Simulation summary

zinc-blende SnC in F-43m; PET-OMAD-S (machine-learned potential); unit cell volume 127.5 Å³; number of atoms in the cell 8
SnGe5C2 in R3m; optB88-vdW; volume of the unit cell (hexagonal axes) 477.3 Å³; number of formula units Z 3